Computed values

crystal	space group	method	result
FeTe	P63/mmc	SevenNet-0 (machine-learned potential)	unit-cell volume 73.20 Å³; number of atoms in the cell 4
CuIn3N2S2	P-4m2	hybrid DFT (HSE06)	unit cell volume (Z = 1) 145.7 Å³
Pd2SbAs2P	P21	DFT (r2SCAN)	cell volume 226.8 Å³; number of formula units Z 2; volume per atom 18.90 Å³
SrCeCuSe4	P21/m	r2SCAN+rVV10	volume of the unit cell 342.2 Å³; number of formula units Z 2